Computed values

Compound, Symmetry, Functional, Result
Ta-Fe-Al compound TaFe4Al, F-43m, r2SCAN meta-GGA, "ε″ (interband, 3 eV) 18; ε″ (interband, 5 eV) 9.4"
nickel tin telluride NiSnTe4, P2/m, r2SCAN+rVV10, "ε″ (interband, 0.5 eV) 57; ε″ (interband, 0.75 eV) 44; ε″ (interband, 1 eV) 41; ε″ (interband, 1.25 eV) 40; ε″ (interband, 1.5 eV) 29; ε″ (interband, 2 eV) 20"
barium iridium boride BaIr2B2, I4/mmm, r2SCAN meta-GGA, "ε″ (interband, 3 eV) 8.6; ε″ (interband, 5 eV) 8.1"
CuPdPtSe4, Imma, r2SCAN meta-GGA, "ε″ (interband, 3 eV) 10; ε″ (interband, 5 eV) 5.4"
HfNiAu, Cmcm, r2SCAN meta-GGA, "ε″ (interband, 3 eV) 22; ε″ (interband, 5 eV) 9.1"
Zr-Zn-In compound Zr3Zn4In2, C2/m, r2SCAN meta-GGA, "ε″ (interband, 3 eV) 13; ε″ (interband, 5 eV) 9.2"
Zn7Al5, C2/m, r2SCAN meta-GGA, "ε″ (interband, 0.5 eV) 202; ε″ (interband, 0.75 eV) 133; ε″ (interband, 1 eV) 97; ε″ (interband, 1.25 eV) 71; ε″ (interband, 1.5 eV) 49; ε″ (interband, 2 eV) 25"
Sr-Pd-In-Ga compound SrPd4In2Ga, R-3m, r2SCAN meta-GGA, "ε″ (interband, 3 eV) 7.7; ε″ (interband, 5 eV) 4.6"
Sc5Ni2PtIn2, P4/mbm, r2SCAN meta-GGA, "ε″ (interband, 0.5 eV) 71; ε″ (interband, 0.75 eV) 49; ε″ (interband, 1 eV) 43; ε″ (interband, 1.25 eV) 31; ε″ (interband, 1.5 eV) 21; ε″ (interband, 2 eV) 16"
CsCl-type AlGd, -, r2SCAN meta-GGA, "ε″ (interband, 3 eV) 15; ε″ (interband, 5 eV) 4.7"
Y-Pd-In compound Y2PdIn8, P4/mmm, r2SCAN meta-GGA, "ε″ (interband, 3 eV) 12; ε″ (interband, 5 eV) 6.2"
Sr2CaPt7B2, R-3m, r2SCAN meta-GGA, "ε″ (interband, 0.5 eV) 43; ε″ (interband, 0.75 eV) 38; ε″ (interband, 1 eV) 48; ε″ (interband, 1.25 eV) 41; ε″ (interband, 1.5 eV) 35; ε″ (interband, 2 eV) 15"
Ti3Rh4Zn, P4/mmm, r2SCAN meta-GGA, "ε″ (interband, 0.5 eV) 50; ε″ (interband, 0.75 eV) 32; ε″ (interband, 1 eV) 24; ε″ (interband, 1.25 eV) 24; ε″ (interband, 1.5 eV) 20; ε″ (interband, 2 eV) 18"
Ti-V-Mo compound Ti3VMo4, Immm, r2SCAN meta-GGA, "ε″ (interband, 0.5 eV) 76; ε″ (interband, 0.75 eV) 59; ε″ (interband, 1 eV) 39; ε″ (interband, 1.25 eV) 33; ε″ (interband, 1.5 eV) 28; ε″ (interband, 2 eV) 27"
Fe-Rh-Ir compound FeRhIr, P3m1, r2SCAN meta-GGA, "ε″ (interband, 0.5 eV) 153; ε″ (interband, 0.75 eV) 94; ε″ (interband, 1 eV) 68; ε″ (interband, 1.25 eV) 50; ε″ (interband, 1.5 eV) 44; ε″ (interband, 2 eV) 30"
In5Ga6Sn, C2/m, r2SCAN meta-GGA, "ε″ (interband, 3 eV) 5.6; ε″ (interband, 5 eV) 1.2"